Calculated properties

1. Nb<sub>2</sub>MoAu (space group #225): r2SCAN meta-GGA lowest optical phonon at the zone centre (negative if imaginary) 121.2 cm⁻¹
2. Mg<sub>2</sub>PbSiSb<sub>4</sub> (space group #82): DFT (PBEsol) volume 33 Å³/atom
3. Y<sub>4</sub>Ga<sub>2</sub>O<sub>9</sub> (space group #14), O<sub>i</sub>: HSE06 hybrid DFT transition level above valence band (0/-2) 2.57 eV, transition level below conduction band (0/-2) 2.77 eV
4. ZrFe<sub>4</sub>Al (space group #216): r2SCAN meta-GGA bulk modulus 132 GPa